DFT results

With r2SCAN+rVV10, we obtain for pyrite-type Ir₃Te₈ [No. 148] a photon-energy span of the optically clear window above the lowest-lying plasmon mode of 0.04 eV, a hyperbolic bandwidth of 0.10 eV, a chroma of 2, a CIE 1976 lightness (L*) of 74, a CIELAB red–green component of 1 and a b* (yellowness/blueness) of -1.

Calculations on Mg2RhPdSb2 [P-4m2] with r²SCAN yield a photon-energy span of the optically clear window above the lowest-lying plasmon mode of 0.00 eV, a hyperbolic bandwidth of 0.00 eV, a chroma of 31, a CIE 1976 lightness (L*) of 68, a CIELAB red–green component of 17 and a b* (yellowness/blueness) of 26.

Calculations on SrSb₂SeF [No. 139] with r²SCAN yield a photon-energy span of the optically clear window above the lowest-lying plasmon mode of 0.00 eV, a hyperbolic bandwidth of 1.45 eV, a chroma of 12, a CIE 1976 lightness (L*) of 83, a CIELAB red–green component of -1 and a b* (yellowness/blueness) of 12.

With r2SCAN+rVV10, we obtain for Zr₂CaCF₄ [No. 164] a photon-energy span of the optically clear window above the lowest-lying plasmon mode of 0.25 eV, a hyperbolic bandwidth of 1.68 eV, a chroma of 43, a CIE 1976 lightness (L*) of 69, a CIELAB red–green component of 15 and a b* (yellowness/blueness) of 40.

With r2SCAN+rVV10, we obtain for SrLiPo₃ [No. 63] a photon-energy span of the optically clear window above the lowest-lying plasmon mode of 0.05 eV, a hyperbolic bandwidth of 2.28 eV, a chroma of 46, a CIE 1976 lightness (L*) of 83, a CIELAB red–green component of -9 and a b* (yellowness/blueness) of 45.

Calculations on ordered Ta₀.₅Nb₀.₅NCl [No. 25] with r2SCAN+rVV10 yield a photon-energy span of the optically clear window above the lowest-lying plasmon mode of 0.60 eV, a hyperbolic bandwidth of 2.43 eV, a chroma of 18, a CIE 1976 lightness (L*) of 72, a CIELAB red–green component of -7 and a b* (yellowness/blueness) of 17.

With r²SCAN, we obtain for Pt₃Mg₂LiSb₃ [No. 156] a photon-energy span of the optically clear window above the lowest-lying plasmon mode of 0.00 eV, a hyperbolic bandwidth of 0.00 eV, a chroma of 56, a CIE 1976 lightness (L*) of 78, a CIELAB red–green component of 13 and a b* (yellowness/blueness) of 54.

Calculations on Ta₃KS₆ [No. 155] with r2SCAN+rVV10 yield a photon-energy span of the optically clear window above the lowest-lying plasmon mode of 1.32 eV, a hyperbolic bandwidth of 0.75 eV, a chroma of 8, a CIE 1976 lightness (L*) of 54, a CIELAB red–green component of 2 and a b* (yellowness/blueness) of -8.

Calculations on HgLiI [No. 63] with r2SCAN+rVV10 yield a photon-energy span of the optically clear window above the lowest-lying plasmon mode of 0.31 eV, a hyperbolic bandwidth of 0.66 eV, a chroma of 6, a CIE 1976 lightness (L*) of 70, a CIELAB red–green component of -6 and a b* (yellowness/blueness) of 3.

With r²SCAN, we obtain for AuBa [No. 221] a photon-energy span of the optically clear window above the lowest-lying plasmon mode of 0.00 eV, a hyperbolic bandwidth of 0.00 eV, a chroma of 20, a CIE 1976 lightness (L*) of 68, a CIELAB red–green component of -8 and a b* (yellowness/blueness) of 19.

Calculations on Ag₂CaSr₂O₅ [No. 71] with r2SCAN+rVV10 yield a photon-energy span of the optically clear window above the lowest-lying plasmon mode of 0.45 eV, a hyperbolic bandwidth of 1.58 eV, a chroma of 13, a CIE 1976 lightness (L*) of 50, a CIELAB red–green component of -8 and a b* (yellowness/blueness) of 10.

With r2SCAN+rVV10, we obtain for InNa₇S₃ [No. 139] a photon-energy span of the optically clear window above the lowest-lying plasmon mode of 0.95 eV, a hyperbolic bandwidth of 1.37 eV, a chroma of 39, a CIE 1976 lightness (L*) of 55, a CIELAB red–green component of 27 and a b* (yellowness/blueness) of 28.

With r²SCAN, we obtain for TlPbO3 [R3c] a photon-energy span of the optically clear window above the lowest-lying plasmon mode of 0.40 eV, a hyperbolic bandwidth of 0.11 eV, a chroma of 11, a CIE 1976 lightness (L*) of 45, a CIELAB red–green component of -2 and a b* (yellowness/blueness) of -10.